Computed values

H$_{17}$N$_{22}$O$_6$Si$_{55}$ glass (2.617 g/cm3)
functional: r2SCAN+rVV10
remark: a learned potential made the glass
c$_v$ (harmonic, 500 K): 0.986 J/(g K)
c$_v$ (harmonic, 600 K): 1.05 J/(g K)

Mo$_3$Co$_2$Ni in P$\bar{6}$m2
functional: PBEsol+SOC
net magnetic moment μ: 0.16 μB/atom